vdW-DF-cx predicts that aluminum oxyhydroxide in R3m has a magnetic moment of 0.00 μB/formula unit.

GGA-PBE predicts that SrBr2 in P-3m1 has a magnetic moment per formula unit of 0.00 μB.

r2SCANh predicts that Cd2 Mn1 Nb1 O6 in C2 (remark: not the ground state) has a total magnetic moment of 4.0 μB per formula unit.

r²SCAN predicts that O2 Pb1 Th2 in I4/mmm has a magnetic moment of 0.00 μB/formula unit.

r²SCAN predicts that Ni1 Se3 Y4 in Cmmm has a total magnetic moment of 0.00 μB per formula unit.

r2SCAN+rVV10 gives bayerite Al(OH)3 in P21/c a total moment μ_tot of 0.00 μB per formula unit.

r²SCAN gives potassium pentazolate in Pnma a total spin moment of 0.00 μB per formula unit.

r2SCAN+U predicts that Br6 Fr2 Pu1 in Fm-3m has a total magnetic moment per formula unit of 0.00 μ_B.

r²SCAN gives Bi1 Ni1 Zn1 in F-43m a net moment of 0.00 μB/formula unit.

vdW-DF-cx gives Se5 V2 in P21/m (remark: another spin order may be lower) a magnetic moment per formula unit of 1.24 μB.

r²SCAN gives SrN2 in I4/mmm a magnetic moment of 0.00 μB/formula unit.

r²SCAN gives Ca1 Hf3 N4 in Cmmm a net magnetic moment of 0.00 μB per formula unit.

r²SCAN predicts that Be1 Ni2 Si1 in P21 has a net magnetic moment of 0.00 μB/formula unit.

r²SCAN predicts that Li2 Na1 Si1 in P63/mmc has a total spin moment of 0.00 μB/formula unit.

TASK gives HfTa2TiO8 in P2/m (remark: another spin order may be lower) a total magnetic moment of 2.00 μB/formula unit.

r²SCAN predicts that Bi2 Li3 Tb1 in P-3m1 (remark: 4f moments left out) has a total spin moment per formula unit of 0.00 μB.

r²SCAN predicts that C2 Lu1 Ta1 in R-3m has a net moment per formula unit of 0.00 μB.

r²SCAN predicts that Ga1 Nb2 Zn5 in I4/mmm has a magnetic moment of 0.00 μB per formula unit.

HSE06+D3 gives PbCd(BO3)2 in R-3 a magnetic moment per formula unit of 0.00 μB.

r²SCAN predicts that thiospinel Co2MnS4 has a net magnetic moment of 0.00 μB/formula unit.

r²SCAN predicts that K2 Pd1 S1 in P63/mmc has a total spin moment of 0.00 μB per formula unit.

r²SCAN gives Cr1 Ni3 S4 in P-43m a total magnetic moment per formula unit of 1.82 μB.

LDA predicts that Al4 Co1 Ni2 Rh1 in Imma has a magnetic moment of 0.16 μB per formula unit.

PBEsol+SOC predicts that Co3 P4 Ru1 Y2 in C222 (remark: another spin order may be lower) has a total spin moment per formula unit of 1.40 μB.

r²SCAN predicts that B1 Si2 Y2 in Amm2 (remark: the magnetic order is undecided) has a total magnetic moment per formula unit of 0.2 μB.

r²SCAN predicts that Ag1 F6 Ho1 Rb2 in I4/m (remark: another spin order may be lower) has a net magnetic moment of 4.0 μB/formula unit.

r2SCAN+U predicts that Co1 La2 O6 Sr1 in Cmmm has a net moment of 0.00 μB/formula unit.

r²SCAN gives Mn1 S4 Sc2 in Imma a magnetic moment per formula unit of 0.00 μB.

GGA-PBE predicts that PtCu in P4/mmm has a net moment per formula unit of 0.00 μB.

r2SCAN+rVV10 predicts that Cs3PaU2Te6 in C2/m has a total magnetic moment per formula unit of 0.00 μB.

r²SCAN gives Cl2 O2 Pu1 in Pnma a net moment per formula unit of 2.0 μB.

r²SCAN gives Co2ZnAl3 in P4/mmm (remark: other calculations of this phase find no net moment) a total spin moment per formula unit of 1.23 μB.